Computed values

Task: estimate the r²SCAN result for SrIrPd2Al4 (R-3m).
Answer: CIELAB lightness L* 79, a* value -3, b* coordinate in CIELAB colour space 19 and CIELAB chroma C* 19

Q: What does r²SCAN give for C2ZnZr3 (P6_3/mmc, no. 194)?
A: The CIELAB lightness L* is 66, the a* value is 1, the b* coordinate in CIELAB colour space is -10 and the CIELAB chroma C* is 10.

Task: estimate the r2SCAN+rVV10 result for AsLa4SeTe2 (P2/m, no. 10).
Answer: CIELAB lightness L* 50, a* value -7, b* coordinate in CIELAB colour space -9 and CIELAB chroma C* 12

Task: estimate the r2SCAN+rVV10 result for La4S4Y (I4/m, no. 87).
Answer: CIELAB lightness L* 67, a* value 10, b* coordinate in CIELAB colour space 12 and CIELAB chroma C* 15

Q: What does r2SCAN+rVV10 give for Ba2Sc2Ge2O (I4/mmm)?
A: The CIELAB lightness L* is 68, the a* value is -4, the b* coordinate in CIELAB colour space is 2 and the CIELAB chroma C* is 4.

Q: What does r²SCAN give for Ga3Pd2RhSc3 (P-62m, no. 189)?
A: The CIELAB lightness L* is 77, the a* value is -3, the b* coordinate in CIELAB colour space is 6 and the CIELAB chroma C* is 6.

Q: What does r²SCAN give for Au3LaNi2 (Imm2, no. 44)?
A: The CIELAB lightness L* is 78, the a* value is 0.00, the b* coordinate in CIELAB colour space is 8 and the CIELAB chroma C* is 8.

Task: estimate the r²SCAN result for Co2Ni (Immm, no. 71).
Answer: CIELAB lightness L* 82, a* value 4, b* coordinate in CIELAB colour space -2 and CIELAB chroma C* 4

Q: What does r²SCAN give for Sn2Zr (Fddd, no. 70)?
A: The CIELAB lightness L* is 78, the a* value is 0.00, the b* coordinate in CIELAB colour space is -2 and the CIELAB chroma C* is 2.

Task: estimate the r²SCAN result for V5WMo4 (P4/mmm).
Answer: CIELAB lightness L* 81, a* value -2, b* coordinate in CIELAB colour space 2 and CIELAB chroma C* 3

Task: estimate the r²SCAN result for Sr2Pt3Sn (R-3m).
Answer: CIELAB lightness L* 83, a* value 0.00, b* coordinate in CIELAB colour space 7 and CIELAB chroma C* 7

Q: What does r²SCAN give for AgAl3Sr (Cmcm, no. 63)?
A: The CIELAB lightness L* is 79, the a* value is 0.00, the b* coordinate in CIELAB colour space is 5 and the CIELAB chroma C* is 5.

Task: estimate the r²SCAN result for B3NbV (Cmcm, no. 63).
Answer: CIELAB lightness L* 79, a* value 0.00, b* coordinate in CIELAB colour space 6 and CIELAB chroma C* 6

Task: estimate the r²SCAN result for Au2Ga2Mg2Sr (R-3m, no. 166).
Answer: CIELAB lightness L* 74, a* value 8, b* coordinate in CIELAB colour space 5 and CIELAB chroma C* 9

Q: What does r²SCAN give for LuZn2 (Imma, no. 74)?
A: The CIELAB lightness L* is 80, the a* value is 1, the b* coordinate in CIELAB colour space is 13 and the CIELAB chroma C* is 13.

Task: estimate the r²SCAN result for TiAu2Zn6 (C2/m).
Answer: CIELAB lightness L* 83, a* value -3, b* coordinate in CIELAB colour space 2 and CIELAB chroma C* 3

Q: What does r²SCAN give for Au5Ge2Sb2 (C2/m, no. 12)?
A: The CIELAB lightness L* is 84, the a* value is 1, the b* coordinate in CIELAB colour space is 4 and the CIELAB chroma C* is 4.

Q: What does r²SCAN give for C4SiV16 (C2/m, no. 12)?
A: The CIELAB lightness L* is 80, the a* value is 1, the b* coordinate in CIELAB colour space is 1 and the CIELAB chroma C* is 1.

Q: What does r²SCAN give for CuGa2Ti2 (P4/mbm, no. 127)?
A: The CIELAB lightness L* is 78, the a* value is -2, the b* coordinate in CIELAB colour space is 5 and the CIELAB chroma C* is 5.

Q: What does r2SCAN+rVV10 give for BaBr4Y (C2/c, no. 15)?
A: The CIELAB lightness L* is 35, the a* value is 7, the b* coordinate in CIELAB colour space is 0.00 and the CIELAB chroma C* is 7.

Q: What does r²SCAN give for DyRh4B4 (P42/nmc)?
A: The CIELAB lightness L* is 77, the a* value is 3, the b* coordinate in CIELAB colour space is -2 and the CIELAB chroma C* is 3.

Task: estimate the r²SCAN result for AgPt9Sn2 (P4/mmm, no. 123).
Answer: CIELAB lightness L* 85, a* value -2, b* coordinate in CIELAB colour space 7 and CIELAB chroma C* 7

Q: What does r²SCAN give for TaWMn4 (F-43m)?
A: The CIELAB lightness L* is 82, the a* value is -1, the b* coordinate in CIELAB colour space is 3 and the CIELAB chroma C* is 3.

Q: What does r²SCAN give for Mg2Pd8Sb (C2/m, no. 12)?
A: The CIELAB lightness L* is 81, the a* value is 0.00, the b* coordinate in CIELAB colour space is 5 and the CIELAB chroma C* is 5.